tetragonal AcRuOsSi2 [I-4m2] was studied in r²SCAN, where its bare conduction-electron plasma energy E_p equals 3.97 eV, its minimum unscreened plasma energy over polarizations equals 3.21 eV, its lowest-energy plasmon equals 15.18 eV, its solar absorptance α_s (opaque) equals 53 %, its daylight transmittance of a 10 nm film equals 32 % and its width of the hyperbolic region equals 0.00 eV.
tetragonal Ba2Ir3CuSb4 [P-4m2] was studied in r²SCAN, where its bare conduction-electron plasma energy E_p equals 3.92 eV, its minimum unscreened plasma energy over polarizations equals 2.73 eV, its lowest-energy plasmon equals 12.85 eV, its Q_LSP (−ε′/ε″) at 633 nm equals 0.23, its solar absorptance α_s (opaque) equals 45 % and its daylight transmittance of a 10 nm film equals 44 %.
Within r²SCAN, orthorhombic BaHfCuAs3 [Cmcm] is found to have a bare conduction-electron plasma energy E_p of 2.03 eV, a minimum unscreened plasma energy over polarizations of 0.84 eV, a lowest-energy plasmon of 13.15 eV, a solar absorptance α_s (opaque) of 59 %, a daylight transmittance of a 10 nm film of 43 % and a width of the hyperbolic region of 0.03 eV.
Sc2TiNi3 [Immm] was studied in r²SCAN, where its bare conduction-electron plasma energy E_p equals 3.68 eV, its minimum unscreened plasma energy over polarizations equals 1.98 eV, its lowest-energy plasmon equals 13.76 eV, its solar absorptance α_s (opaque) equals 43 %, its daylight transmittance of a 10 nm film equals 28 % and its width of the hyperbolic region equals 0.00 eV.
monoclinic V3Mo7 [C2/m] was studied in r²SCAN, where its bare conduction-electron plasma energy E_p equals 6.80 eV, its minimum unscreened plasma energy over polarizations equals 6.64 eV, its lowest-energy plasmon equals 11.21 eV, its Q_LSP (−ε′/ε″) at 633 nm equals 0.04, its solar absorptance α_s (opaque) equals 34 % and its daylight transmittance of a 10 nm film equals 15 %.
BaAu [Fm-3m] was studied in r²SCAN, where its bare conduction-electron plasma energy E_p equals 4.28 eV, its lowest-energy plasmon equals 2.82 eV, its onset of interband transitions equals 0.63 eV, its extent of the optically clear region above the plasmon energy equals 0.78 eV, its Q_LSP (−ε′/ε″) at 633 nm equals 1.8 and its solar absorptance α_s (opaque) equals 33 %.
Within r²SCAN, ScZr2NbO [P4/mmm] is found to have a bare conduction-electron plasma energy E_p of 4.50 eV, a lowest-energy plasmon of 8.71 eV, a Q_LSP (−ε′/ε″) at 633 nm of 0.25, a solar absorptance α_s (opaque) of 38 %, a daylight transmittance of a 10 nm film of 21 % and a width of the hyperbolic region of 0.00 eV.
Within r²SCAN, orthorhombic MgZn6Ga [Pmm2] is found to have a bare conduction-electron plasma energy E_p of 7.70 eV, a minimum unscreened plasma energy over polarizations of 6.96 eV, a lowest-energy plasmon of 12.32 eV, a Q_LSP (−ε′/ε″) at 633 nm of 0.91, a solar absorptance α_s (opaque) of 19 % and a daylight transmittance of a 10 nm film of 10 %.
Within r²SCAN, tetragonal TiPd9Sn2 [P4/mmm] is found to have a bare conduction-electron plasma energy E_p of 2.66 eV, a minimum unscreened plasma energy over polarizations of 2.42 eV, a Q_LSP (−ε′/ε″) at 633 nm of 0.07, a solar absorptance α_s (opaque) of 36 %, a daylight transmittance of a 10 nm film of 13 % and a width of the hyperbolic region of 0.00 eV.
Sc2RhGe2 [C2/m] was studied in r²SCAN, where its bare conduction-electron plasma energy E_p equals 2.64 eV, its minimum unscreened plasma energy over polarizations equals 2.09 eV, its lowest-energy plasmon equals 16.87 eV, its solar absorptance α_s (opaque) equals 49 %, its daylight transmittance of a 10 nm film equals 27 % and its width of the hyperbolic region equals 0.00 eV.
Within r²SCAN, trigonal NbW2 [P-3m1] is found to have a bare conduction-electron plasma energy E_p of 7.53 eV, a minimum unscreened plasma energy over polarizations of 7.46 eV, a lowest-energy plasmon of 14.99 eV, a Q_LSP (−ε′/ε″) at 633 nm of 0.17, a solar absorptance α_s (opaque) of 35 % and a daylight transmittance of a 10 nm film of 20 %.
trigonal Sr2Pd12P7 [P-3] was studied in r²SCAN, where its bare conduction-electron plasma energy E_p equals 2.58 eV, its minimum unscreened plasma energy over polarizations equals 2.23 eV, its lowest-energy plasmon equals 15.99 eV, its Q_LSP (−ε′/ε″) at 633 nm equals 0.36, its solar absorptance α_s (opaque) equals 44 % and its daylight transmittance of a 10 nm film equals 34 %.
hexagonal Sc3Zr3RuTe2 [P-62m] was studied in r²SCAN, where its bare conduction-electron plasma energy E_p equals 2.50 eV, its minimum unscreened plasma energy over polarizations equals 1.51 eV, its lowest-energy plasmon equals 16.40 eV, its Q_LSP (−ε′/ε″) at 633 nm equals 0.02, its solar absorptance α_s (opaque) equals 45 % and its daylight transmittance of a 10 nm film equals 31 %.
TiPd2Cu [Pmmn] was studied in r²SCAN, where its bare conduction-electron plasma energy E_p equals 4.43 eV, its minimum unscreened plasma energy over polarizations equals 3.45 eV, its lowest-energy plasmon equals 9.68 eV, its solar absorptance α_s (opaque) equals 43 %, its daylight transmittance of a 10 nm film equals 17 % and its width of the hyperbolic region equals 0.00 eV.
Within r²SCAN, monoclinic Ca3Cu2Ge4 [C2/m] is found to have a bare conduction-electron plasma energy E_p of 3.64 eV, a minimum unscreened plasma energy over polarizations of 2.25 eV, a lowest-energy plasmon of 13.74 eV, a solar absorptance α_s (opaque) of 55 %, a daylight transmittance of a 10 nm film of 32 % and a width of the hyperbolic region of 0.00 eV.
monoclinic Mg4Ga5 [C2/m] was studied in r²SCAN, where its bare conduction-electron plasma energy E_p equals 5.98 eV, its minimum unscreened plasma energy over polarizations equals 5.28 eV, its lowest-energy plasmon equals 13.23 eV, its Q_LSP (−ε′/ε″) at 633 nm equals 0.55, its solar absorptance α_s (opaque) equals 24 % and its daylight transmittance of a 10 nm film equals 9 %.